Computed values

Calculations on AgGa9Al2 (space group C2/m) with r²SCAN yield an interband ε2 at 3 eV of 11 and an interband ε2 at 5 eV of 1.9.